First-principles data

According to DFT (r2SCAN), MgHgS₂ (Pmn2₁, #31) has a conventional cell volume of 193.9 Å³ and a number of formula units Z of 2.

At the DFT (r2SCAN) level, Ba₃In₂O₅F₂ (I4/mmm, #139) shows a unit-cell volume (24 atoms) of 400.8 Å³.

At the DFT (r2SCAN) level, KSc₂₁Zr₄As₂₀Te₁₀ (C2/m, #12) shows a cell volume V of 2854 Å³ and a number of formula units Z of 2.

According to rVV10, AsNF₂ (Cmc2₁, #36) has a cell volume of 242.6 Å³ and a number of formula units Z of 4.

At the DFT-PBE level, BaCa2Bi2 (P-3m1) shows a unit-cell volume (5 atoms) of 211.9 Å³.

According to DFT (r2SCAN), HfZrPd2Ge4 (P4mm) has a unit-cell volume of 137.3 Å³, a number of formula units Z of 1 and a volume per atom of 17.16 Å³.

According to r2SCAN+rVV10, LaGeCl (R-3m) has a volume of the unit cell (hexagonal axes) of 477.5 Å³ and a number of atoms in the cell of 18.

At the TM level, Fe (Fm-3m) (remark: doubtful) shows a unit cell volume of 39.81 Å³ and a number of atoms in the cell of 4.

According to DFT-PBEsol, NiPd₃ (P6₃/mmc, #194) has a volume of the conventional unit cell of 109.6 Å³, a number of formula units Z of 2 and a volume per atom of 13.70 Å³.

At the DFT-PBEsol level, potassium tantalate (Cmcm, #63) shows a cell volume V of 394.7 Å³, a number of atoms in the cell of 20 and a volume per atom of 19.73 Å³.

At the DFT (r2SCAN) level, Sc₃MnAl₃Si₂ (P6̄2m, #189) (remark: not the ground state) shows a volume of the unit cell of 152.6 Å³ and a number of formula units Z of 1.

At the PET-OMAD-S (machine-learned potential) level, B3SbN2As2 (P3m1) shows a unit cell volume (Z = 1) of 102.2 Å³.

According to DFT (r2SCAN), Ba₂Ca₂Ni₃C₅ (C2/m, #12) has a unit-cell volume (24 atoms) of 431.0 Å³.

According to MACE-MPA-0 (machine-learned potential), ScPtNiGa (P63mc) has a volume of the unit cell (Z = 2) of 128.9 Å³.

According to r2SCAN+SOC, Y₆AlSnC₂ (Fm3̄m, #225) has a cell volume V of 932.2 Å³ and a number of formula units Z of 4.

According to r2SCANh, Ba₂RuH₄ (P4₂/mnm, #136) has a unit cell volume (14 atoms) of 243.0 Å³.

According to DFT-PBE, Pb₂ZrSnO₆ (P4/mmm, #123) has a volume of the conventional unit cell of 143.5 Å³ and a number of formula units Z of 1.

At the SCAN level, manganese telluride (Fm3̄m, #225) (remark: not the ground state) shows a unit-cell volume (8 atoms) of 196.6 Å³.

According to DFT-PBEsol, CaMg₂La (Fm3̄m, #225) has a cell volume (Z = 4) of 480.9 Å³.

At the DFT (r2SCAN) level, gallium antimonide (Pa3̄, #205) shows a unit cell volume of 424.1 Å³, a number of formula units Z of 8 and a volume per atom of 26.51 Å³.

At the DFT (r2SCAN) level, PrThCo₄ (Pmmm, #47) shows a unit-cell volume of 113.8 Å³ and a number of atoms in the cell of 6.

At the DFT (r2SCAN) level, Ba₃Lu₂WO₉ (P3̄m1, #164) shows a conventional cell volume of 224.8 Å³ and a number of formula units Z of 1.

According to hybrid DFT (HSE06), LiV2ReO9 (P4/n) has a cell volume (Z = 2) of 443.3 Å³ and a volume per atom of 17.05 Å³.

At the HSEsol+SOC level, β-tungsten shows a unit cell volume (8 atoms) of 126.7 Å³ and a volume per atom of 15.84 Å³.

At the DFT (LDA) level, Ba₂AlGaSi₂H₂ (Cm, #8) shows a unit cell volume (16 atoms) of 313.6 Å³.

According to SevenNet-l3i5 (machine-learned potential), cubic strontium hafnate has a unit cell volume of 70.99 Å³ and a number of formula units Z of 1.

At the rev-vdW-DF2 level, mercurous iodide (Fm3̄m, #225) shows a cell volume (8 atoms) of 268.5 Å³.

According to DFT (r2SCAN), HfAu₃ (Pmmn, #59) has a unit cell volume (8 atoms) of 143.7 Å³.

According to DFT (r2SCAN), Al2InGa3Sb6 (Cm) has a volume of the unit cell (24 atoms) of 721.2 Å³.

At the DFT-PBEsol level, La₃Bi₂Se (P3̄m1, #164) shows a unit-cell volume (Z = 1) of 194.9 Å³.

At the DFT (LDA) level, NbW3S3Se4Te (Cm) shows a unit-cell volume of 473.9 Å³ and a number of atoms in the cell of 24.

At the r2SCAN+rVV10 level, Li(CF₄)₃(PF₆) (R3, #146) shows a volume of the unit cell (hexagonal axes) of 870.8 Å³, a number of formula units Z of 3 and a volume per atom of 12.62 Å³.